Calculated properties

Task: estimate the r2SCAN result for interstitial N in monoclinic HfO2 (remark: N_i can rearrange into a lower defect).
Answer: ε(3+/2+) − Ev 0.24 eV, ε(2+/1+) − Ev 1.19 eV, ε(1+/0) − Ev 1.64 eV and ε(0/1-) − Ev 1.85 eV

Task: estimate the r2SCAN result for Pa9O2N14 in P-3, #147.
Answer: imaginary part of the dielectric constant due to interband transitions at 0.5 eV 3.8, imaginary part of the dielectric constant due to interband transitions at 0.75 eV 2.4, imaginary part of the dielectric constant due to interband transitions at 1 eV 1.3, imaginary part of the dielectric constant due to interband transitions at 1.25 eV 0.79, imaginary part of the dielectric constant due to interband transitions at 1.5 eV 0.62 and imaginary part of the dielectric constant due to interband transitions at 2 eV 0.34

Task: estimate the PBEsol result for K2SrO2 in P-3m1, #164 (remark: without LO-TO splitting).
Answer: highest phonon wavenumber at q = 0 (without LO–TO splitting) 366 cm⁻¹

Q: What does r2SCAN+U and HSE06 give for Dy2V2O7 in Fd-3m, #227?
A: The maximum polar-mode LO frequency ωLO is 733 cm⁻¹.

Task: estimate the r2SCAN result for Cs2La6Ge5Se7 in P-62m, #189.
Answer: magnetic moment 0.00 μ_B/atom

Q: What does r2SCAN give for Y2Pt2Cu in Immm, #71?
A: The C44 is 20.3 GPa, the C55 is 19.2 GPa and the C66 is 60.3 GPa.

Q: What does r2SCAN give for the (201) surface of ZrNb5C5 in C2/m?
A: The electron work function is 3.34 eV.

Task: estimate the r2SCAN result for SrCu2(BO3)2 in I-42m, #121.
Answer: C11 242 GPa, C12 83.1 GPa, C13 38.0 GPa, C33 66.0 GPa, C44 7.4 GPa and C66 94.5 GPa
As measured, it has a C11 of 258 GPa (tetragonal, low temperature).

Q: What does HSE06+D3 give for ScSbTe3 in R3m?
A: The formation energy from the elements is -0.78 eV/atom.

Q: What does r2SCAN+rVV10 give for Sc2Br2Cl in C2/m, #12?
A: The formation energy from the elements is -1.78 eV/atom.

Q: What does r2SCAN give for Ti4VCo5 in P4/mmm, #123?
A: The electric field gradient Vzz at V is -0.18 ×10²¹ V/m², the ηQ(V) is 0.00, the magnitude of the V quadrupole coupling constant is 0.225 MHz and the highest nuclear quadrupole resonance frequency of vanadium is 0.048 MHz.

Q: What does r2SCAN+rVV10 give for C36H28N2NiO2 in P-1, #2?
A: The convex hull distance ΔE_hull is 166 meV per atom, the cohesive energy is 5.32 eV/atom and the density is 1.48 g cm⁻³.

Q: What does r2SCAN give for SrIr2BeB in Fdd2, #43?
A: The formation energy from the elements is -0.60 eV/atom.

Task: estimate the r2SCAN with HSE06 band edges result for Zn4Se3S in P-43m, #215.
Answer: p-type doping limit above the VBM -0.43 eV and EC − EF at the n-type dopability limit -0.10 eV

Q: What does r2SCAN give for Ta6Mo5Mn in Immm, #71?
A: The shear elastic modulus is 88 GPa and the E-modulus is 231 GPa.

Task: estimate the r2SCAN result for KSb(PO4)2 in R-3, #148 (at T = 300 K).
Answer: median mean free path Λ of thermal energy carriers 9.4 nm, median phonon group velocity (heat-carrying modes) 2.7 km s⁻¹ and median lifetime of heat-carrying phonons 3.5 ps

Task: estimate the HSE06 result for KPt2S3 in R-3m, #166.
Answer: ion-clamped dielectric constant 6.79, refractive index 2.61, optical birefringence 1.028, below-bandgap Fresnel reflectance 0.198 and electronic contribution to the polarizability 21.9 Å³ per formula unit

Task: estimate the r2SCAN+rVV10 result for SrSnO3 (010) on a BaZrO3 (100) substrate.
Answer: interfacial work of separation 3.08 J m-2, shortest distance across the interface 2.04 Å and interfacial dipole shift 1.99 eV

Q: What does r2SCAN give for CoNi3 in P63/mmc, #194?
A: The formation energy from the elements is 0.02 eV/atom.

Task: estimate the r2SCAN result for L12 TiCo3 in Pm-3m, #221.
Answer: wavelength of the reflectance dip 390 nm and reflectivity at the dip wavelength 55 %

Q: What does HSE06 give for Li2TaN2F in P-3m1, #164?
A: The theoretical smallest direct gap is 3.02 eV.

Task: estimate the N12 result for Sn2C7Si in Cm, #8.
Answer: density of electronic states g(E) within roughly 0.2 eV on either side of the Fermi level 0.030 states/eV per atom

Q: What does r2SCAN give for AgCrO4 in P21/c?
A: The electric field gradient Vzz at Ag is 3.72 ×10²¹ V/m², the ηQ(Ag) is 0.49, the electric field gradient Vzz at Cr is 6.48 ×10²¹ V/m², the ηQ(Cr) is 0.21, the magnitude of the Cr quadrupole coupling constant is 23.5 MHz and the highest nuclear quadrupole resonance frequency of chromium is 11.8 MHz.

Task: estimate the PBEsol result for Hf2TiNb3C2 in P3m1, #156.
Answer: atomic volume 15.5 Å³/atom

Task: estimate the r2SCAN result for RbMgScO3 in Cmcm.
Answer: magnitude of the Mg quadrupole coupling constant 1.12 MHz, highest nuclear quadrupole resonance frequency of magnesium 0.326 MHz, electric field gradient Vzz at Sc 0.39 ×10²¹ V/m², ηQ(Sc) 0.12, magnitude of the Sc quadrupole coupling constant 2.08 MHz and highest nuclear quadrupole resonance frequency of scandium 0.445 MHz

Task: estimate the r2SCAN result for LuPtSi in Pnma, #62.
Answer: real part ε1 of the complex permittivity for 633 nm light 2.8 and Im(ε) at 633 nm 14

Q: What does r2SCAN give for Au8GaGe2 in P2/m, #10?
A: The electric field gradient Vzz at Ga is 5.88 ×10²¹ V/m², the ηQ(Ga) is 0.76, the magnitude of the Ga quadrupole coupling constant is 24.3 MHz, the highest nuclear quadrupole resonance frequency of gallium is 13.3 MHz, the electric field gradient Vzz at Ge is -2.77 ×10²¹ V/m² and the ηQ(Ge) is 0.72.

Task: estimate the r2SCAN and HSE06 result for dolerophanite (Cu2O(SO4)).
Answer: static dielectric constant ε0 9.0

Task: estimate the r2SCAN result for Mg6ZnGa in I4/mmm, #139.
Answer: color coordinate L* 95, a* (CIELAB colour) 0.00, color parameter b* 0.00 and C*ab 0.00

Task: estimate the HSE06 + SOC result for Th2B2C3 in Pnnm.
Answer: σcc/τ at zero doping and T = 300 K 160 ×10¹⁸ per Ω m s, σcc/τ at zero doping and T = 600 K 160 ×10¹⁸ per Ω m s and σcc/τ at zero doping and T = 900 K 170 ×10¹⁸ per Ω m s

Q: What does PBEsol give for MgFePdPt in Pmm2?
A: The formation energy from the elements is -0.38 eV/atom.

Task: estimate the HSE06 result for Pt3IrSi2 in P-4m2.
Answer: density of electronic states g(E) within roughly 0.2 eV on either side of the Fermi level 0.113 states/eV per atom, arithmetic mean of the Voigt and Reuss shear moduli 100.3 GPa, polycrystalline Young's modulus (Hill) 265.3 GPa, isotropic Poisson ratio (VRH) 0.323, longitudinal wave velocity of the polycrystalline aggregate 4.990 km s⁻¹ and vt (polycrystal) 2.553 km s⁻¹